Simulation summary

Pb2Pd(SeO3)2Cl2 (space group P2_1/c, #14) by DFT-r2SCAN → average Pb Bader charge 1.49 e, average Pd Bader charge 0.82 e, average Se Bader charge 2.04 e, average Cl Bader charge -0.56 e, average O Bader charge -1.13 e
Sr3AgSi2 (space group Pnma, #62) by DFT-r2SCAN → average Sr Bader charge 1.33 e, average Ag Bader charge -0.76 e, average Si Bader charge -1.62 e
Cr2CoIr5 (space group Amm2, #38) by DFT-r2SCAN → average Cr Bader charge 1.07 e, average Co Bader charge 0.34 e, average Ir Bader charge -0.50 e
Ba2Pd3Ga (space group Cmcm) by DFT-r2SCAN → average Ba Bader charge 1.19 e, average Pd Bader charge -0.92 e, average Ga Bader charge 0.37 e
BaAu6Ge2 (space group P4/mmm) by DFT-r2SCAN → average Ba Bader charge 1.35 e, average Au Bader charge -0.27 e, average Ge Bader charge 0.13 e
Eu3S2F4 (space group I4/mmm) by DFT-r2SCAN → average Eu Bader charge 1.92 e, average S Bader charge -1.21 e, average F Bader charge -0.83 e
Sr4Ti3TaO12 (space group Im-3m, #229) by r2SCAN+U → average Sr Bader charge 1.63 e, average Ti Bader charge 2.30 e, average Ta Bader charge 2.92 e, average O Bader charge -1.36 e
C24H30S2Se4 (space group P-1, #2) by r2SCAN+rVV10 → average C Bader charge -0.06 e, average H Bader charge 0.01 e, average Se Bader charge 0.18 e, average S Bader charge 0.22 e
Ti4V(PO4)6 (space group R-3, #148) by r2SCAN+U → average Ti Bader charge 2.51 e, average V Bader charge 1.64 e, average P Bader charge 3.91 e, average O Bader charge -1.46 e
C16H8F2N2O2 (space group P2_1/c, #14) by r2SCAN+rVV10 → average C Bader charge 0.30 e, average H Bader charge 0.21 e, average O Bader charge -1.20 e, average N Bader charge -1.33 e, average F Bader charge -0.70 e
LaCuAs2 (space group P4/nmm, #129) by DFT-r2SCAN → average La Bader charge 1.59 e, average Cu Bader charge 0.13 e, average As Bader charge -0.86 e
BaRhBiSb (space group Cmcm, #63) by r2SCAN+rVV10 → average Ba Bader charge 1.26 e, average Rh Bader charge -0.73 e, average Bi Bader charge -0.55 e, average Sb Bader charge 0.03 e